Within DFT (r2SCAN), Be1 Fr3 H5 (I4/mcm) is found to have a V/N of 23.1 Å3/atom.

Nb1 W1 (Cmme) was studied in DFT (r2SCAN), where its V/N equals 16.8 Å3/atom.

Al1 Ga1 Hf1 (P4/nmm) was studied in MACE-MPA-0 (machine-learned potential), where its V/N equals 17.4 Å3/atom.

Ag2 Hg1 Se4 Si1 (Pmn21) was studied in SevenNet-0 (machine-learned potential), where its V/N equals 26.9 Å3/atom.